DFT results

We ran BEEF-vdW on MoPt3Al2 (No. 123) and found that its cell volume V is 90.06 Å³, its number of atoms in the cell is 6 and its volume per atom is 15.01 Å³.

When PbIn2Se4 (No. 166) is calculated with r2SCAN+rVV10, the cell volume V (hexagonal axes, 21 atoms) is 553.8 Å³.

When ScPt2Pd (No. 123) is calculated with DFT-PBEsol, the cell volume V (Z = 1) is 61.54 Å³ and the volume per atom is 15.39 Å³.

We ran r2SCAN+rVV10 on Na2Sc2PaSe6 (No. 12) and found that its cell volume V (Z = 2) is 566.5 Å³.